Computed values

We ran LDA on monoclinic CrPS<sub>4</sub> (space group C2/m) and found that its conventional cell volume (24 atoms) is 447.8 Å³.
We ran r2SCAN+rVV10 on tetragonal CaSbS<sub>2</sub>F (space group P4/nmm) and found that its unit cell volume (Z = 2) is 202.1 Å³.
When orthorhombic Ag<sub>6</sub>O<sub>2</sub>ClBr (space group Cmmm) is calculated with WC, the volume of the conventional unit cell is 352.8 Å³ and the number of atoms in the cell is 20.
We ran PET-MAD-S 1.6 (machine-learned potential) on orthorhombic Se<sub>2</sub>MoO<sub>9</sub> (space group Cmmm) and found that its cell volume V is 307.4 Å³ and its number of formula units Z is 2.
When triclinic Ca<sub>4</sub>Zn<sub>3</sub>HgAs<sub>4</sub> (space group P1) is calculated with r²SCAN, the unit-cell volume (12 atoms) is 281.5 Å³.
When trigonal TaMo<sub>2</sub>Si<sub>3</sub>C<sub>6</sub> (space group P3m1) is calculated with MACE-MPA-0 (machine-learned potential), the unit cell volume is 140.9 Å³ and the number of formula units Z is 1.
When Cs2InPuCl6 (space group P21/c) is calculated with r2SCAN+U, the cell volume is 733.4 Å³ and the number of atoms in the cell is 20.
We ran WC on trigonal HfTaSi<sub>2</sub>C<sub>4</sub> (space group P3m1) and found that its cell volume is 101.2 Å³, its number of atoms in the cell is 8 and its volume per atom is 12.65 Å³.
When BaHgF2Cl2 (space group R-3m) is calculated with GGA-PBEsol, the conventional cell volume (hexagonal axes, 18 atoms) is 449.9 Å³.
When RhSn4 (space group I41/amd) is calculated with r²SCAN, the unit cell volume (20 atoms) is 488.8 Å³.
We ran r²SCAN on triclinic Na<sub>2</sub>Fe(SO<sub>4</sub>)<sub>2</sub>·2H<sub>2</sub>O (space group P-1) and found that its unit cell volume (19 atoms) is 193.4 Å³ and its volume per atom is 10.18 Å³.
We ran r²SCAN on orthorhombic MgZn<sub>10</sub>In (space group Pmmm) and found that its unit-cell volume is 197.5 Å³, its number of atoms in the cell is 12 and its volume per atom is 16.46 Å³.
We ran PET-OMat-S (machine-learned potential) on CaF2 (space group Fm-3m) and found that its cell volume V (Z = 4) is 167.9 Å³.
We ran r2SCAN+U+rVV10 on triclinic Zn<sub>2</sub>V<sub>4</sub>O<sub>9</sub> (space group P1) and found that its unit-cell volume is 300.0 Å³ and its number of formula units Z is 2.
We ran r2SCAN+rVV10 on orthorhombic K<sub>2</sub>AgNbS<sub>4</sub> (space group Fddd) and found that its unit-cell volume (Z = 8) is 1719 Å³.
When rocksalt RbBr is calculated with MACE-MPA-0+D3(BJ) (machine-learned potential), the volume of the unit cell (Z = 4) is 323.3 Å³.
We ran r²SCAN on TaMnFeSi (space group F-43m) and found that its cell volume is 194.4 Å³ and its number of atoms in the cell is 16.
When monoclinic Al<sub>5</sub>Sb<sub>3</sub>As<sub>2</sub> (space group C2) is calculated with LDA, the unit-cell volume is 515.8 Å³ and the number of formula units Z is 2.
We ran EAM (force field) on Pt7Ni (space group I4/mmm) (remark: not the ground state) and found that its unit-cell volume is 231.5 Å³, its number of formula units Z is 2 and its volume per atom is 14.47 Å³.
When trigonal AgCuSn<sub>2</sub> (space group P-3m1) is calculated with r²SCAN, the cell volume (4 atoms) is 83.54 Å³.
When orthorhombic K<sub>2</sub>PtS<sub>2</sub> (space group Cmc2<sub>1</sub>) is calculated with HSE, the unit cell volume (20 atoms) is 502.1 Å³.
We ran r²SCAN on LuAlO3 (space group R3c) and found that its unit cell volume (hexagonal axes) is 299.5 Å³ and its number of formula units Z is 6.
We ran GGA-PBEsol on cubic ReZn (space group Pm-3m) and found that its unit cell volume is 27.08 Å³, its number of formula units Z is 1 and its volume per atom is 13.54 Å³.
When orthorhombic V<sub>3</sub>Cr<sub>2</sub>B<sub>6</sub> (space group Cmmm) is calculated with GGA-PBEsol, the cell volume is 181.5 Å³ and the number of atoms in the cell is 22.